[r²SCAN-L] CuGeLa (space group P6₃/mmc), at the lattice parameters of YbCuGe: theoretical energy band gap = 0.00 eV
[r2SCAN meta-GGA] InAlN2 (space group Pmm2): lowest zone-center optical phonon frequency (negative if imaginary) = 82.81 cm⁻¹, κ_l,avg (300 K) = 67.68 W/m-K, average lattice thermal conductivity of the isotopically pure crystal at 300 K = 68.15 W/m-K
[r2SCAN meta-GGA] CaTa2Rh3 (space group P4/mmm): V_zz at the Ca nucleus = -4.56 ×10²¹ V/m², (V_xx − V_yy)/V_zz at the Ca site = 0.00, Ca NQCC (absolute value) = 4.50 MHz, highest nuclear quadrupole resonance frequency of calcium = 0.964 MHz, V_zz at the Ta nucleus = 8.20 ×10²¹ V/m², (V_xx − V_yy)/V_zz at the Ta site = 0.00
[r2SCAN meta-GGA] AuMg₃Sr (space group P2₁/m): cell volume per atom = 25.6 Å³/atom
[r²SCAN+rVV10] TiAlN₂(001) [rock salt (100)]/Ca₄Bi₂O(001) interface (remark: this method failed a lab check: work of separation): work of separation (WoS) = 0.828 J m-2
[r2SCAN meta-GGA] Al₄La₂Pt₃Sn (space group P-4m2): unscreened free-carrier plasma energy ħω_p = 3.98 eV, smallest eigenvalue of the unscreened plasma frequency tensor = 2.21 eV, ħω of the lowest plasmon = 14.51 eV, LSPR quality factor −ε′/ε″ (λ = 633 nm) = 0.19, total solar absorptance of an opaque surface = 41 %, visible light transmission (VLT) through a 10 nm film = 30 %
[r2SCAN meta-GGA] AgFeZn (space group P4/nmm): V_zz at the Fe nucleus = 5.30 ×10²¹ V/m², (V_xx − V_yy)/V_zz at the Fe site = 0.00, V_zz at the Ag nucleus = -1.06 ×10²¹ V/m², (V_xx − V_yy)/V_zz at the Ag site = 0.00, V_zz at the Zn nucleus = -0.76 ×10²¹ V/m², (V_xx − V_yy)/V_zz at the Zn site = 0.00
[HSE06+D3] CuCd2GaTe4 (space group I-42m): theoretical energy band gap = 1.51 eV
[DFT (PBEsol)] TeTi₅ (space group C2/m): heat of formation = -0.25 eV per atom
[r2SCAN meta-GGA] filled skutterudite Fe₄NaSb₁₂: V_zz at the Na nucleus = 0.00 ×10²¹ V/m², V_zz at the Fe nucleus = 5.57 ×10²¹ V/m², (V_xx − V_yy)/V_zz at the Fe site = 0.00, V_zz at the Sb nucleus = -18.3 ×10²¹ V/m², (V_xx − V_yy)/V_zz at the Sb site = 0.52, Sb NQCC (absolute value) = 240 MHz
[r2SCAN meta-GGA] B₈Sc₃Zr (space group P6/mmm): Re ε_r at 633 nm wavelength = 8.9, imaginary part of the relative permittivity at 633 nm = 7.8
[r2SCAN meta-GGA] S₂Sc₃Se (space group P6₃/mmc): cell volume per atom = 18.6 Å³/atom
[r2SCAN meta-GGA] a-Si₂₂Al₁₉.₅O₂₉.₃N₂₉.₃ (remark: a learned potential made the glass): static dielectric constant = 8.204
[r2SCAN meta-GGA] Ag₂SnY (space group Pmmn): heat of formation = -0.40 eV per atom
[r2SCAN meta-GGA] Ge₇Ir₃Sr (space group R-3c): plasma energy ħω_p = 2.39 eV, Fermi-surface rms average of v_F = 3.47 ×10⁵ m/s, λ × ρ_0 = 34.0 ×10⁻¹⁶ Ω m², minimum plasma energy ħω_p = 1.93 eV, highest plasma frequency ω_p in any direction = 2.59 eV, product of resistivity and electron mean free path along the most favourable axis = 28.6 ×10⁻¹⁶ Ω m²
[r2SCAN meta-GGA] Ga₂O₉Y₄ (space group P2₁/c): conduction-band density-of-states effective mass = 0.49 m0, N_C (300 K) = 8.6e+18 cm⁻³, spacing of the two lowest CBs = 0.85 eV, m_h* = 2.0 m0, density of states effective mass of holes = 3.2 m0, effective density of states at the valence band edge at 300 K = 1.4e+20 cm⁻³